crystal	symmetry	case	functional	result	lab value
CuGaSeS	I212121	-	r²SCAN	cell volume per atom 20.1 Å3/atom	-
Li2MgZrF8	I-4	-	LDA	E_f -3.68 eV/atom	-
zinc thiogallate	I-42m	-	HSE06+D4	calculated energy gap 3.16 eV	-
MgIn2SiP4	I-42m	-	r²SCAN	E_f -0.45 eV/atom	-
ZrBrCl	R3m	-	HSE06	calculated energy gap 1.28 eV	-
lead sulfide	Fm-3m	keeping the PbSe lattice	PBE	Hill-averaged shear modulus GH 24.11 GPa; polycrystalline Young's modulus (Hill) 58.03 GPa; C11 73.43 GPa; C12 12.25 GPa; C44 20.54 GPa	unstrained PbS (Fm-3m): Young's modulus = 70.2 GPa (300 K, from measured sound speeds, ultrasonic pulse-echo), C44 = 24.8 GPa (300 K); unstrained PbS (cubic, Fm-3m): C11 = 126 GPa (single crystal, 298 K), C12 = 29.8 GPa; unstrained PbS (galena, Fm-3m): shear modulus = 31.9 GPa (298 K, Voigt-Reuss-Hill average)
Cs3PO3S	P213	-	r²SCAN	magnetic moment per atom 0.00 μB/atom	-
TiMo	Cmmm	(010) surface, 6.9 Å film	WC	work function φ 4.74 eV	-
Ga2AlN3	P3m1	-	PBEsol	bulk modulus B 193 GPa	-
GdSi	Pnma	-	r²SCAN	E_f -0.84 eV/atom	-
LiV3S4	P-3m1	double counting: fixed, kelvin: 600	PBEsol+DMFT at 600 K with a fixed double counting, paramagnetic	Eg (DMFT, paramagnetic) 0.0 eV; largest dynamically screened local magnetic moment along a single axis in the paramagnetic phase (DMFT) 2.5 Bohr magnetons; maximum root-mean-square z component of the instantaneous local moment in DMFT 2.80 Bohr magnetons	-
3R-MoSSe	-	isolated sheet, 2-layer	LDA	cleavage energy 0.35 J/m2	-
ZrNiAl	P-62m	-	r²SCAN+rVV10	cell volume per atom 15.7 Å3/atom	-
ordered Sc0.25Al0.75N	P3m1	-	HSE06	calculated direct band gap 4.384 eV	-
Cd4SeTe3	C2/m	-	r²SCAN	E_f -0.45 eV/atom	-
indium phosphide	-	+2% uniaxial strain parallel to [111]	HSE06	calculated direct band gap 1.191 eV	unstrained InP (zincblende, F-43m): band gap = 1.34 eV (300 K)